First-principles data

[HSE06] carbon (Fd-3m), beryllium-beryllium pair (BeC–BeC): binding energy (positive if they attract) (Be_C(0) + Be_C(+1) → Be_C–Be_C(+1)) = 3.22 eV, binding energy (positive if they attract) (Be_C(0) + Be_C(0) → Be_C–Be_C(0)) = 3.12 eV, binding energy (positive if they attract) (Be_C(-1) + Be_C(0) → Be_C–Be_C(-1)) = 2.98 eV, binding energy (positive if they attract) (Be_C(-1) + Be_C(-1) → Be_C–Be_C(-2)) = 2.33 eV